Simulation summary

When LaYPSe [R3m] is calculated with r²SCAN+rVV10, the E_form is -2.1 eV/atom. We ran PBEsol + spin-orbit coupling on Zr5ZnSb3 [P6_3/mcm] and found that its phonon energy ħω below which 50% of the resistivity ρ(77 K) arises is 14 meV.